| formula | symmetry | system | theory | surface formation energy of the most stable termination of the (001) facet at the upper limit of the nitrogen chemical potential [J m-2] | work function of the most stable (001) termination in the N-rich limit [eV] |
|---|---|---|---|---|---|
| RePdN2 | P63/mmc | face: (0 0 1), rich: N | r²SCAN | 1.70 | 7.47 |